Computed values

cubic ErPdAs (erbium palladium arsenide) [F-43m, #216] by r2SCAN meta-GGA -> unit cell volume (Z = 4) 248.4 Å³, volume per atom 20.70 Å³
hexagonal FeI<sub>3</sub>O<sub>9</sub> [P6<sub>3</sub>, #173] by DFT (PBE) (remark: not the ground state) -> unit cell volume (26 atoms) 408.3 Å³
tetragonal Y<sub>2</sub>Co<sub>5</sub>P<sub>2</sub> (yttrium cobalt phosphide) [P4/mmm, #123] by PET-OMat-S (machine-learned potential) -> unit cell volume (9 atoms) 127.4 Å³
rhombohedral PtPbSTe [R3m, #160] by r2SCAN meta-GGA -> unit cell volume (hexagonal axes) 293.8 Å³, number of formula units Z 3
tetragonal Ba<sub>2</sub>AuO<sub>4</sub> (barium gold oxide) [I4/mmm, #139] by WC -> unit cell volume (Z = 2) 227.3 Å³
rhombohedral AuInSe<sub>2</sub> (gold indium selenide) [R3m, #160] by DFT (PBEsol) -> unit cell volume (hexagonal axes) 328.9 Å³, number of atoms in the cell 12, volume per atom 27.41 Å³
orthorhombic dipotassium molybdate (K<sub>2</sub>MoO<sub>4</sub>) [Pna2<sub>1</sub>, #33] by r2SCAN meta-GGA -> unit cell volume 522.2 Å³, number of formula units Z 4
rhombohedral CoRh<sub>3</sub>P<sub>4</sub>S<sub>4</sub> [R3, #146] by DFT (PBEsol) -> unit cell volume (hexagonal axes, Z = 3) 513.3 Å³